r²SCAN run on hcp Re (space group P63/mmc), at 600 kelvin finished: 50% thermal conductivity accumulation frequency = 115 cm⁻¹, 90% thermal conductivity accumulation frequency = 149 cm⁻¹
r²SCAN run on RbZr2(PO4)3 (space group R-3c), at 300 K finished: 50% thermal conductivity accumulation frequency = 105 cm⁻¹
r²SCAN run on RbLaO2 (space group R-3m), at 600 kelvin finished: 50% thermal conductivity accumulation frequency = 78 cm⁻¹, 90% thermal conductivity accumulation frequency = 174 cm⁻¹
r²SCAN run on Rb2YPuO6 (space group Fm-3m), at 300 kelvin finished: 50% thermal conductivity accumulation frequency = 74 cm⁻¹, 90% thermal conductivity accumulation frequency = 203 cm⁻¹
r2SCAN+U run on MnTiO3 (space group R3c), at 600 K finished: 50% thermal conductivity accumulation frequency = 81 cm⁻¹, 90% thermal conductivity accumulation frequency = 262 cm⁻¹
r2SCAN+U run on BaNi(PO4)2 (space group P-3), at 300 kelvin finished: 50% thermal conductivity accumulation frequency = 68 cm⁻¹, 90% thermal conductivity accumulation frequency = 326 cm⁻¹
r²SCAN run on Sr3SmRhO6 (space group R-3c), at 600 K finished: 50% thermal conductivity accumulation frequency = 65 cm⁻¹, 90% thermal conductivity accumulation frequency = 183 cm⁻¹
r2SCAN+rVV10 run on ordered MoTe1.5Se0.5 (space group P3m1), at 600 kelvin finished: 50% thermal conductivity accumulation frequency = 57 cm⁻¹, 90% thermal conductivity accumulation frequency = 101 cm⁻¹